Computed values

Within r2SCAN+rVV10, As2Te2Se (R-3m, No. 166) is found to have a formation energy relative to the convex hull of 2 meV per atom, a crystal binding energy relative to isolated atoms of 2.82 eV atom⁻¹, a density ρ of 6.03 g/cm³ and a formation energy with SOC of -0.046 eV atom⁻¹. C18H17N3S2 (P21) was studied in r2SCAN+rVV10, where its formation energy relative to the convex hull equals 206 meV per atom, its crystal binding energy relative to isolated atoms equals 4.97 eV atom⁻¹ and its density ρ equals 1.43 g/cm³.